[r²SCAN+rVV10] Na2Sr3US6 (C2/m): spacing between the uppermost valence band and the next one of like spin = 0.04 eV
[r²SCAN+U+rVV10] triclinic RbCu2MoBr8 (P-1, no. 2): spacing between the uppermost valence band and the next one of like spin = 0.01 eV
[DFT-r2SCAN] orthorhombic Na2CuF5 (Imm2, no. 44): spacing between the uppermost valence band and the next one of like spin = 0.67 eV
[r²SCAN+rVV10] trigonal CsTlPaBr6 (P-31c, no. 163): spacing between the uppermost valence band and the next one of like spin = 0.00 eV, energy offset to the valence-band maximum of the other spin channel = 2.07 eV
[r²SCAN+U] triclinic BiMn(BO3)2 (P-1, no. 2): spacing between the uppermost valence band and the next one of like spin = 0.87 eV
[r²SCAN+U] SrCaNiWO6 (Pc): spacing between the uppermost valence band and the next one of like spin = 0.00 eV
[r²SCAN+rVV10] tetragonal Cs2ReI2Cl4 (I4/mmm, no. 139): spacing between the uppermost valence band and the next one of like spin = 0.00 eV
[DFT-r2SCAN] hexagonal ZnNiOS (P6_3mc, no. 186): spacing between the uppermost valence band and the next one of like spin = 0.00 eV